DFT results

rhombohedral aluminium fluoride; PBEsol (remark: doubtful); isotropic Poisson ratio (VRH) -0.009
δ-Al₃Ni₂; PBE; D(E) averaged from about 0.2 eV below to about 0.2 eV above E_F 0.269 states/eV per atom
Zr₂Re₄Os₃ in #71; r2SCAN; ρ 17.33 g/cm3; energy above the lowest-energy combination of other phases 374 meV/atom; atomization energy per atom 7.28 eV/atom; density of states at the Fermi level 0.59 per eV per atom
LiTlO in #166; DD-r2SCANH with spin-orbit coupling; calculated energy gap 2.3 eV
Cd₂Zn₂S₃Se in #156; PBEsol; lowest q = 0 optical phonon frequency ν_opt (minus sign if imaginary) 20.70 cm-1
WNbMo₂ in #10; r2SCAN (remark: without LO-TO splitting); highest optical phonon frequency at Γ 259 cm-1
Li2Mn3Te4 in I-42m; r2SCAN+rVV10; calculated energy gap 1.7 eV
RbCuSe in #129; r2SCAN; ρ 5.08 g/cm3; energy above the lowest-energy combination of other phases 140 meV/atom; atomization energy per atom 3.08 eV/atom
BTO (BaTiO₃) in #62; r2SCAN; ρ 5.97 g/cm3; energy above the lowest-energy combination of other phases -38 meV/atom; atomization energy per atom 6.45 eV/atom [observed: BaTiO3 (P4mm): density 6.08 g/cm³]
CaMgZnAs₂ in #10; an optimally tuned hybrid (PBE-based, with a spin-orbit correction); offset of the lowest direct gap above the band gap, calculated with the optimally tuned hybrid 0.11 eV
MgInCl₃ in #160; r2SCAN+rVV10; mean atomic volume 24 Å^3/atom
LuZn₂Al₂ in #65; r2SCAN; ρ 7.00 g/cm3; atomization energy per atom 3.20 eV/atom; density of states at the Fermi level 0.316 per eV per atom